DFT results

With r²SCAN, we obtain for InAlSe$_{3}$ in R3m a unit-cell volume (hexagonal axes, Z = 3) of 393.2 Å³.
Calculations on Li3U4O12 in P312 with r²SCAN yield a unit cell volume of 246.2 Å³ and a number of formula units Z of 1.
Calculations on CaAu$_{2}$Ge$_{2}$ in I4/mmm with r2SCAN+rVV10 yield a unit-cell volume of 202.0 Å³, a number of formula units Z of 2 and a volume per atom of 20.20 Å³.
With optB86b-vdW, we obtain for C2OF6 in C2 a unit-cell volume (18 atoms) of 218.9 Å³.
With r²SCAN, we obtain for LaCuZn in Pmma a volume of the conventional unit cell (Z = 2) of 129.7 Å³.
With r²SCAN, we obtain for CaB$_{2}$SnO$_{6}$ in R$\bar{3}$c a volume of the conventional unit cell (hexagonal axes, 60 atoms) of 665.9 Å³.
With r²SCAN, we obtain for La$_{2}$Ni$_{4}$AgAs$_{3}$ in P$\bar{4}$m2 a unit cell volume of 172.6 Å³, a number of formula units Z of 1 and a volume per atom of 17.26 Å³.
Calculations on Ti9Si2C6 in P-31m with r²SCAN yield a volume of the conventional unit cell (Z = 1) of 213.5 Å³.
Calculations on BaSrNBr in R3m with SevenNet-l3i5 (machine-learned potential) yield a unit cell volume (hexagonal axes, 12 atoms) of 331.1 Å³ and a volume per atom of 27.59 Å³.
With PBEsol, we obtain for GaAl$_{2}$ in I4/mmm a conventional cell volume (6 atoms) of 98.70 Å³.
Calculations on Ta4CN in C2/m with PBEsol yield a volume of the unit cell (12 atoms) of 160.8 Å³.
Calculations on MgCdSi$_{2}$P$_{4}$ in I$\bar{4}$ with r²SCAN yield a unit cell volume of 335.7 Å³ and a number of formula units Z of 2.